Computed values

r2SCAN run on Ni6In2C [P4/mmm] finished: net magnetization = 0.11 μB per atom
PBEsol+SOC run on EuAgSeF [P4/nmm] finished: net magnetization = 1.73 μB per atom